Calculated properties

- cubic Kr (space group Fm-3m): BEEF-vdW unit-cell volume 206.5 Å³, number of atoms in the cell 4
- monoclinic Au3Zn8 (space group C2/m): DFT (PBEsol) unit-cell volume (22 atoms) 321.0 Å³, volume per atom 14.59 Å³
- SnGe9 (space group I-4m2): DFT (PBEsol) unit-cell volume (20 atoms) 479.4 Å³, volume per atom 23.97 Å³
- CsBr2 (space group I4/mmm): HSE06 hybrid DFT unit-cell volume (12 atoms) 582.2 Å³, volume per atom 48.52 Å³
- β-PbO2 (space group P4_2/mnm): r2SCAN meta-GGA unit-cell volume 84.60 Å³, number of formula units Z 2
- monoclinic CsI2 (space group C2/m): DFT (PBEsol) unit-cell volume 623.8 Å³, number of atoms in the cell 12
- cubic W6IrNi (space group Pm-3): MACE-MPA-0 (machine-learned potential) unit-cell volume (Z = 1) 120.5 Å³, volume per atom 15.07 Å³
- rhombohedral HfSSe (space group R3m): PET-OMat-S (machine-learned potential) unit-cell volume (hexagonal axes) 890.2 Å³, number of formula units Z 12
- Hf2FePd (space group P4/mmm): r2SCAN meta-GGA unit-cell volume (4 atoms) 67.96 Å³
- rhombohedral Sr5As2S2 (space group R-3m): r2SCAN meta-GGA unit-cell volume (hexagonal axes, 27 atoms) 846.5 Å³, volume per atom 31.35 Å³
- orthorhombic Ir2ZrSi (space group Pnma): r2SCAN meta-GGA unit-cell volume 248.8 Å³, number of atoms in the cell 16
- tetragonal RuPtPd4Si6 (space group I-42m): DFT (PBEsol) unit-cell volume (24 atoms) 374.5 Å³
- monoclinic SrSnTe2 (space group Cm): DFT (PBEsol) unit-cell volume 274.6 Å³, number of atoms in the cell 8
- tetragonal TiReTc2 (space group P4/mmm): DFT (PBE) unit-cell volume 59.20 Å³, number of formula units Z 1, volume per atom 14.80 Å³
- rhombohedral La2Fe2Co15 (space group R-3m): r2SCAN meta-GGA unit-cell volume (hexagonal axes) 758.1 Å³, number of formula units Z 3, volume per atom 13.30 Å³
- orthorhombic LiMg2Hf3Ir6 (space group Immm): DFT (PBEsol) unit-cell volume 371.5 Å³, number of formula units Z 2
- AgCuAl2 (space group Cm): SevenNet-0 (machine-learned potential) unit-cell volume (Z = 2) 121.5 Å³, volume per atom 15.18 Å³
- orthorhombic Ag7In (space group Fmmm): MACE-MPA-0 (machine-learned potential) unit-cell volume (32 atoms) 591.7 Å³, volume per atom 18.49 Å³
- TiRuNi2Si8 (space group Cmmm): DFT (PBEsol) unit-cell volume (24 atoms) 337.4 Å³, volume per atom 14.06 Å³
- rhombohedral Ra2WMoO6 (space group R-3m): r2SCAN+U unit-cell volume (hexagonal axes) 427.8 Å³, number of formula units Z 3, volume per atom 14.26 Å³
- KTaO3 (space group Pm-3m): rSCAN unit-cell volume (Z = 1) 63.59 Å³
- orthorhombic Ag2GeTe3 (space group Imm2): PET-OMat-S (machine-learned potential) unit-cell volume (Z = 2) 387.5 Å³
- tetragonal NbW4Co5 (space group P4/mmm): r2SCAN+rVV10 unit-cell volume 131.1 Å³, number of atoms in the cell 10, volume per atom 13.11 Å³
- Cs2Mn2AsN (space group P4mm): r2SCAN meta-GGA unit-cell volume 186.4 Å³, number of atoms in the cell 6
- fluorite-type SnO2: LAK unit-cell volume 132.9 Å³, number of formula units Z 4
- Be2Cd2ZnHgS6 (space group Cm): PET-OMAD-S (machine-learned potential) unit-cell volume (24 atoms) 483.2 Å³
- orthorhombic ZrPtNiZn (space group Imm2): SG4 unit-cell volume (8 atoms) 120.6 Å³
- rhombohedral MgMnCo2 (space group R-3m): r2SCAN meta-GGA (remark: doubtful) unit-cell volume (hexagonal axes) 153.1 Å³, number of atoms in the cell 12, volume per atom 12.76 Å³
- SiC2 (space group P43212): r2SCANh unit-cell volume 99.00 Å³, number of formula units Z 4
- tetragonal NbRu3Si2 (space group P4/mmm): r2SCAN meta-GGA unit-cell volume 80.64 Å³, number of atoms in the cell 6
- monoclinic Au2CuIn2 (space group C2/m): PET-OMat-S (machine-learned potential) (remark: doubtful: it relaxed to a cell whose proportions differ from the given one's by over 8%) unit-cell volume 195.0 Å³, number of atoms in the cell 10
- Cd5OS4 (space group I-4m2): r2SCAN meta-GGA unit-cell volume 463.0 Å³, number of formula units Z 2, volume per atom 23.15 Å³